Calculated properties

Sr₃Al₂Ge₄(311̄) slab [C2/m]; r2SCAN meta-GGA; surface energy: 0.70 J/m^2
KCr3S5 [C2/m]; r2SCAN meta-GGA; vibrational free energy at 50 K: 43 meV per atom; vibrational free energy at 100 K: 41 meV per atom; vibrational free energy at 200 K: 29 meV per atom; vibrational free energy at 298 K: 7 meV per atom; vibrational free energy at 600 K: -101 meV per atom; vibrational free energy at 1000 K: -303 meV per atom